Compound  Symmetry  System  Theory  Remark  Result  experiment
BaAu2Sn2  I4/mmm  +1.5% shear strain between [110] and [001]  MACE-MPA-0 (machine-learned potential)  -  min. optical phonon freq. at Γ (imag. as negative) 35.89 cm⁻¹  -
GaInSrF6  #149  -  r2SCAN  -  indium 5s occupation number per atom 1.9; occupied In 5s band center relative to the valence band maximum -0.98 eV; indium 5p occupation number per atom 0.3; occupied In 5p band center relative to the valence band maximum -3.92 eV; gallium 4s occupation number per atom 0.4; occupied Ga 4s band center relative to the valence band maximum -7.00 eV  -
Y2C3N6  #12  +1.2% biaxial strain in the (001) plane  HSE06  -  computed minimum direct band gap 3.823 eV  -
ScAgBaS3  #11  free holes  HSE06 + spin-orbit coupling  -  maximum PF/τ at 300 K 5.7 ×10¹⁰ W/(m K² s); maximum PF/τ at 600 K 13 ×10¹⁰ W/(m K² s); maximum PF/τ at 900 K 18 ×10¹⁰ W/(m K² s)  -
Cs2Sb2SeTe3  #1  -  r2SCAN  -  average volume per atom 46.5 Å^3/atom  -
Cu3PSe4  #121  free holes  r²SCAN + spin-orbit coupling  The undoped crystal's own electrons and holes change the coefficient by 10 μV/K or more up to 10¹⁸ per cm³ at 300 K, up to 10¹⁹ at 600 K and up to 10²⁰ at 900 K, and the second set's often at heavier doping and lower temperature too. Those values, of which some even have their sign reversed, hang on the gap, and on giving electrons and holes the same relaxation time. r2SCAN usually makes a gap too narrow. HSE06 gives these bands a gap of 0.89 eV  Seebeck coefficient S at T = 600 K and doping concentration 1e+18 cm⁻³ -11 μV/K; Seebeck coefficient S at T = 600 K and doping concentration 1e+19 cm⁻³ 199 μV/K; Seebeck coefficient S at T = 600 K and doping concentration 1e+20 cm⁻³ 276 μV/K; Seebeck coefficient S at T = 600 K and doping concentration 1e+21 cm⁻³ 126 μV/K  -
Co3IrGe4  Pm  -  PBEsol  -  E_form -0.29 eV per atom  -
TiNiLa2O6  #14  (010) face, 8.3 Å film  r2SCAN  -  max. atomic spin moment ms 1.658 Bohr magnetons  -
V4C  #141  point defect H_i  r2SCAN  -  E_bind (single H interstitial) 0.25 eV; relaxation volume of one H interstitial 1.3 Å3; change in total magnetic moment of the cell on adding one H atom 0.00 Bohr magnetons  -
Pd12Sn3Te  P4/mmm  -  r2SCAN  -  ωp 2.95 eV; rms electron group velocity at EF 4.40 ×10⁵ m/s; interconnect figure of merit ρλ 26.6 ×10⁻¹⁶ Ω m²; lowest free-carrier plasma energy 2.29 eV; maximum plasma frequency 3.23 eV; electrical resistivity times electron mean free path (ρ·λ) for transport along the best axis 22.3 ×10⁻¹⁶ Ω m²  -
GaSiO3  #162  (10-11) face  r²SCAN+rVV10  -  surface ionization potential 7.22 eV  -
La8CoGa3  P63mc  -  r2SCAN  -  main component Vzz of the EFG tensor at Co 0.79 ×10²¹ V/m²; asymmetry parameter of the electric field gradient at Co 0.00; magnitude of e²qQ/h at the Co site 7.98 MHz; highest Co NQR frequency 1.71 MHz; main component Vzz of the EFG tensor at Ga -1.84 ×10²¹ V/m²; asymmetry parameter of the electric field gradient at Ga 0.51  -
VKCsS3  #12  -  r²SCAN+rVV10  -  sulfur 3p occupation number per atom 4.8; occupied S 3p band center relative to the valence band maximum -2.83 eV  -
rhombohedral LiPb(10-11)/cubic BP(110)  -  -  r²SCAN+rVV10  this method failed a lab check: work of separation  separation work 1.18 J m-2  -
InAu6La2  #225  -  vdW-DF-cx  -  computed energy band gap 0.00 eV  -
wurtzite MgTe  -  free holes  r²SCAN + spin-orbit coupling  -  Seebeck coefficient S at T = 300 K and doping concentration 1e+18 cm⁻³ 557 μV/K; Seebeck coefficient S at T = 300 K and doping concentration 1e+19 cm⁻³ 360 μV/K; Seebeck coefficient S at T = 300 K and doping concentration 1e+20 cm⁻³ 174 μV/K; Seebeck coefficient S at T = 300 K and doping concentration 1e+21 cm⁻³ 50 μV/K  -
ReRbO3S  #14  -  r2SCAN  -  self-trapped electron level depth 1.36 eV; electron self-trapping energy 0.54 eV  -
Ni10MoV  #2  -  LDA  doubtful: it includes the strain energy of another functional's geometry  formation energy referenced to the C2/m phases of VNi5 and MoNi5 0.710 meV/atom  -
K2SnBr6  P4/mnc  -  HSE06  -  optical dielectric constant 3.33; refractive index 1.83; Δn 0.027; sub-bandgap reflectance 0.085; electronic polarizability volume 29.8 Å³ per formula unit  -
CoBiCaO5  #14  -  r²SCAN+U  -  average Bader volume per Ca atom 12.8 Å3; average Bader volume per Bi atom 14.0 Å3; average Bader volume per Co atom 9.4 Å3; average Bader volume per O atom 16.9 Å3  -
antimonselite (Sb2Se3)  -  free-standing 2D crystal, 1 layer  r²SCAN+D4  -  conduction band minimum below the vacuum level 4.33 eV  Sb2Se3 (Pnma): surface electron affinity = 4.15 eV
NiHf2N  #63  -  G0W0@r²SCAN  -  G0W0 electron lifetime at 2 eV 6.4 fs; G₀W₀ IMFP for 2 eV electrons 1.9 nm; G₀W₀ IMFP for 5 eV electrons 0.7 nm; inelastic lifetime τ of 2 eV holes in the G0W0 approximation 4.3 fs; inelastic mean free path (IMFP) of 2 eV holes from G₀W₀ 0.56 nm  -
In3Ga3N4As2  P3m1  -  HSE06  -  DOS near EF (about ±0.4 eV) 0.095 states/eV per atom  -
Sn2Sc6O  #164  -  r2SCAN  -  absorptive part of the interband relative permittivity at 0.5 eV 44; absorptive part of the interband relative permittivity at 0.75 eV 24; absorptive part of the interband relative permittivity at 1 eV 16; absorptive part of the interband relative permittivity at 1.25 eV 17; absorptive part of the interband relative permittivity at 1.5 eV 15; absorptive part of the interband relative permittivity at 2 eV 16  -